DFT results

r²SCAN run on Th2MoC2 (C2/m) finished: magnetic moment = 0.00 μB/formula unit
r²SCAN run on Fe2RhPd (I4/mmm) finished: magnetic moment per formula unit = 7.83 μB
HSE06 run on berlinite AlPO4 (P3121) finished: total spin moment per formula unit = 0.00 μB
GGA-PBEsol run on gupeiite (triiron silicide) finished: total magnetic moment = 4.83 μB/formula unit